First-principles data

Task: estimate the PBEsol+U result for BaSrFe4O8 (P-31m).
Answer: wavenumber of the most intense infrared band 596 1/cm, absolute infrared intensity of the most intense band 3520 km/mol, total IR intensity 8235 km/mol and maximum polar LO phonon wavenumber 817 1/cm